Calculated properties

At the r²SCAN level, orthorhombic CrPd3As2 [Ibam] shows a volume of the unit cell (Z = 4) of 377.9 Å³.
According to r2SCAN+U, V5O6 [C2/m] has a volume of the unit cell of 226.2 Å³ and a number of formula units Z of 2.
According to rVV10, monoclinic HfMoTe4 [P2] has a cell volume of 172.9 Å³ and a number of formula units Z of 1.
According to r²SCAN, triclinic Ga5Si [P-1] has a volume of the conventional unit cell of 937.0 Å³, a number of formula units Z of 8 and a volume per atom of 19.52 Å³.
At the r2SCAN+rVV10 level, monoclinic C6H16Cl2N2 [P2_1/c] shows a cell volume V of 473.2 Å³ and a number of formula units Z of 2.
According to HSE06+D3(BJ), rhombohedral Li2TeBr6 [R-3] has a conventional cell volume (hexagonal axes, Z = 3) of 703.2 Å³ and a volume per atom of 26.04 Å³.
According to LAK, cubic ordered GaSb0.75P0.25 [P-43m] has a cell volume V (8 atoms) of 224.7 Å³ and a volume per atom of 28.09 Å³.
At the GGA-PBEsol level, Sb [Im-3m] shows a cell volume (2 atoms) of 51.84 Å³.
At the SevenNet-0 (machine-learned potential) level, tetragonal Cu2PbSnTe4 [I-4] shows a cell volume of 535.9 Å³ and a number of formula units Z of 2.
At the r²SCAN level, cubic MgRh2Ga [Fm-3m] shows a cell volume V of 221.9 Å³, a number of atoms in the cell of 16 and a volume per atom of 13.87 Å³.
According to r²SCAN, monoclinic Ba4IrO6(O2) [C2/m] has a unit cell volume (Z = 2) of 413.1 Å³.
According to BEEF-vdW, cubic Cs2SrCaBr6 [Fm-3m] has a unit-cell volume of 1684 Å³ and a number of formula units Z of 4.
At the GGA-PBE level, zinc blende Si0.5Ge0.5 shows a conventional cell volume (8 atoms) of 175.5 Å³.
At the HSE level, monoclinic NaLi3(SO4)2 [C2/m] shows a volume of the conventional unit cell of 297.9 Å³ and a number of formula units Z of 2.
At the GGA-PBEsol level, cubic Au4PF [P-43m] shows a cell volume V of 131.4 Å³ and a number of atoms in the cell of 6.
At the r2SCAN+rVV10 level, ZrMnTe4 [P-3m1] shows a cell volume of 173.0 Å³ and a number of atoms in the cell of 6.